First-principles data

LaNiBi (space group F-43m), (110) surface, ending in LaNiBi over LaNiBi, from the bulk band edges / DFT-HSE06 / surface electron affinity 2.96 eV
copper vanadium selenide (space group P$\bar{4}$3m, #215), (100) slab, terminated by a half-occupied layer of Cu over 2 Se, from the bulk band edges / DFT-HSE06 / surface electron affinity 3.14 eV
TlCuSe (space group P4/nmm, #129), sheet, 2-layer stack / MS0 / surface electron affinity 2.73 eV
silver tetrachloroaurate (space group C2/c, #15), (001) slab, terminated by a half-occupied layer of Ag over Cl, from the bulk band edges / r2SCAN+rVV10 / surface electron affinity 6.17 eV
potassium triniobate (space group Cmcm, #63), (010) slab, terminated by K over 2 O, from the bulk band edges / DFT-HSE06 / surface electron affinity 2.60 eV
CuCo$_4$GaS$_8$ (space group F$\bar{4}$3m, #216), (110) slab, terminated by CuCo$_2$GaS$_4$ over 2 S, from the bulk band edges / DFT-r2SCAN / surface electron affinity 4.74 eV
YSO (space group Cmce), (110) surface, 5.1 Å film / HISS+SOC / surface electron affinity 1.93 eV
Cd$_2$ZnSeTe$_2$ (space group Cmc2$_1$, #36), (010) slab, 3.8-Å-thick slab / sX-LDA / surface electron affinity 3.66 eV
CuGeF$_6$ (space group P$\bar{1}$, #2), (111) slab, terminated by F over 2 F, from the bulk band edges / DFT-r2SCAN / surface electron affinity 6.90 eV
MgCdS$_2$ (space group P$\bar{4}$m2, #115), (114) slab, terminated by MgCdS$_2$ over MgCdS$_2$, from the bulk band edges / DFT-HSE06 / surface electron affinity 3.83 eV
AgMg$_2$InSe$_4$ (space group I$\bar{4}$2m, #121), (001) slab, terminated by a half-occupied layer of Mg over 2 Se, from the bulk band edges / DFT-HSE06 / surface electron affinity 5.14 eV
Ba$_3$Fe$_2$Ge$_4$O$_{14}$ (space group C2, #5), (100) slab, terminated by a half-occupied layer of BaFe$_2$ over 2 O, from the bulk band edges / DFT-HSE06 / surface electron affinity 1.41 eV
NiRhBO$_5$ (space group Cc, #9), (110) slab, terminated by O over B, O and NiO, from the bulk band edges / DFT-r2SCAN / surface electron affinity 6.77 eV
chalcopyrite beryllium silicon nitride, (102) slab, terminated by BeSiN$_2$ over BeSiN$_2$, from the bulk band edges / DFT-HSE06 / surface electron affinity 2.82 eV